Computed values

Task: estimate the r2SCAN+rVV10 result for Mg2Pd3CuBi3 (space group P3m1).
Answer: total magnetic moment 0.00 μB/formula unit

Q: What does DFT (r2SCAN) give for brannerite-type magnesium metavanadate?
A: The total magnetic moment is 0.00 μB/formula unit.

Q: What does DFT (r2SCAN) give for Sc3GaN4 (space group R3m)?
A: The total magnetic moment is 0.00 μB/formula unit.

Task: estimate the DFT (r2SCAN) result for MnBi₁₅Y₁₆O₄₈ (space group P1) (remark: the magnetic order is undecided).
Answer: total magnetic moment 4.0 μB/formula unit

Task: estimate the v2-sregTM result for Cu2TiSnO6 (space group Pmm2) (remark: not the ground state).
Answer: total magnetic moment 2.0 μB/formula unit

Q: What does DFT (r2SCAN) give for Rh2CuNi3 (space group Cmmm) (remark: another spin order may be lower)?
A: The total magnetic moment is 4.23 μB/formula unit.

Task: estimate the DFT (r2SCAN) result for GaPdMn (space group P6₃/mmc).
Answer: total magnetic moment 4.06 μB/formula unit

Q: What does r2SCAN+rVV10 give for CaNa₂S₂ (space group Pbcn)?
A: The total magnetic moment is 0.00 μB/formula unit.

Task: estimate the DFT (PBEsol) result for Ti₃N₂H (space group R3m).
Answer: total magnetic moment 0.00 μB/formula unit

Task: estimate the r2SCAN+rVV10 result for Ag₃CsI₄ (space group C2/m).
Answer: total magnetic moment 0.00 μB/formula unit

Task: estimate the DFT (r2SCAN) result for BiGa₂₇As₂₆ (space group F4̄3m).
Answer: total magnetic moment 0.00 μB/formula unit

Task: estimate the SOGGA result for VWNb₂S₈ (space group Pmm2) (remark: doubtful; another spin order may be lower).
Answer: total magnetic moment 1.48 μB/formula unit

Task: estimate the DFT (r2SCAN) result for V₃B₄ (space group Immm).
Answer: total magnetic moment 0.00 μB/formula unit

Q: What does DFT (PBE) give for CoAgK₂F₆ (space group Fm3̄m) (remark: other calculations of this phase find no net moment)?
A: The total magnetic moment is 3.47 μB/formula unit.

Q: What does r2SCAN+rVV10 give for ZnGaCN₃ (space group P3m1)?
A: The total magnetic moment is 0.00 μB/formula unit.

Task: estimate the DFT (r2SCAN) result for GaYTe₂ (space group R3̄m).
Answer: total magnetic moment 0.00 μB/formula unit